Simulation summary

BaSrIrBiO6 (P1) was studied in GAM (remark: doubtful: it includes the strain energy of another functional's geometry), where its E_f equals -1.43 eV per atom.